{"formula": "Ti10FeSb5", "sg": "I422", "xc": "DFT (r2SCAN)", "Bader partial charge averaged over Ti sites [e]": 0.97, "Bader partial charge averaged over Fe sites [e]": -1.29, "Bader partial charge averaged over Sb sites [e]": -1.69}
{"formula": "LiCo2O4", "sg": "P2/m", "xc": "r2SCAN+U", "B/G ratio": 1.67, "longitudinal wave velocity [km/s]": 6.25, "v_t [km/s]": 3.61, "v_m [km/s]": 4.00, "Debye temp. [K]": 567, "lower limit of lattice thermal conductivity [W m⁻¹ K⁻¹]": 1.7}
{"formula": "VNaF₆", "sg": "#12", "xc": "DFT (r2SCAN)", "VB1–VB2 splitting [eV]": 0.00}
{"formula": "InAu₂Pd₅", "sg": "#139", "xc": "DFT (r2SCAN)", "median phonon energy weighted by contribution to the resistivity at 77 K [meV]": 11}
{"formula": "NbTi₆CN₆", "sg": "#160", "xc": "DFT (r2SCAN)", "magnetization M [μ_B/atom]": 0.0}
{"formula": "Fe5Co", "sg": "P-3m1", "case": "(11-20) surface, ending in Fe5Co over Fe5Co", "xc": "DFT (r2SCAN)", "Fe surface-atom displacement along the outward normal, referenced to the slab center [Å]": 0.00, "Co surface-atom displacement along the outward normal, referenced to the slab center [Å]": -0.10}
{"formula": "U₃FeNa₄N₈", "sg": "#12", "xc": "DFT (r2SCAN)", "energy offset ΔE to the next same-spin valence band [eV]": 0.19}
{"formula": "β-Ga₂O₃", "case": "iron incorporated on the gallium sublattice (Fe_Ga), Wyckoff 4i, x = 0.34, y = 0, z = 0.19, growth conditions giving the defect its lowest formation energy", "xc": "r2SCAN with HSE06 band edges", "defect formation enthalpy with the Fermi energy at midgap [eV]": 0.33}
{"formula": "WOBr₄", "sg": "#79", "case": "terbium incorporated on the tungsten sublattice (Tb_W)", "xc": "hybrid DFT (HSE06)", "remark": "further charges may be stable; 4f levels left out", "transition level ε(0/-1) measured from the VBM [eV]": 0.22, "transition level ε(0/-1) measured down from the CBM [eV]": 1.58, "transition level ε(-1/-2) measured from the VBM [eV]": 1.70, "transition level ε(-1/-2) measured down from the CBM [eV]": 0.10}
{"formula": "VTaSe₄", "sg": "#12", "xc": "r2SCAN+rVV10", "elastic stiffness constant C11 [GPa]": 42.9, "elastic stiffness constant C12 [GPa]": 18.6, "elastic stiffness constant C13 [GPa]": 23.5, "elastic stiffness constant C22 [GPa]": 128, "elastic stiffness constant C23 [GPa]": 14.0, "elastic stiffness constant C33 [GPa]": 96.8}
{"formula": "rock-salt LaP", "sg": "Fm-3m", "case": "O on P's site, in the growth that favours it most", "xc": "r2SCAN+rVV10 with HSE06 band edges", "defect formation enthalpy with the Fermi energy at midgap [eV]": 0.02}
{"formula": "In₆LaSr", "sg": "#25", "xc": "DFT (r2SCAN)", "hyperbolic bandwidth [eV]": 0.00, "mean imaginary part of the interband dielectric function from 800 to 2500 nm": 47}